Mg4CuAg3Sb4 (P-43m) was studied in DFT-LDA, where its D(E) averaged from about 0.4 eV below to about 0.4 eV above E_F equals 0.134 states/eV per atom and its enthalpy of mixing ΔH_mix from the F-43m end members MgAgSb and MgCuSb equals 2.635 meV atom⁻¹.
SrCo2O4 (P2_1/m) (at 600 kelvin) was studied in r2SCAN+U, where its median mean free path of heat-carrying phonons equals 19 nm, its thermal-conductivity-weighted median phonon group velocity equals 3.6 km/s and its median heat-carrier lifetime equals 5.2 ps.
Hf2CrIn (P4/mmm) was studied in HSE, where its theoretical VBM–CBM gap equals 0.00 eV.
Hg4SiGe3Te4 (P3m1) (-1.5% biaxial strain in the (0001) plane) was studied in HSE, where its D(E) averaged from about 0.4 eV below to about 0.4 eV above E_F equals 0.140 states/eV per atom and its average of the two in-plane principal stresses (tension taken as positive) equals -0.503 GPa.